Calculated properties

Within r2SCAN+U, orthorhombic IrMnNi2O8 (Cmmm) is found to have a conventional cell volume of 239.3 Å³ and a number of formula units Z of 2.
triclinic Nb3O10V (P1) was studied in PET-OMAD-S (machine-learned potential), where its conventional cell volume equals 161.8 Å³, its number of atoms in the cell equals 14 and its volume per atom equals 11.56 Å³.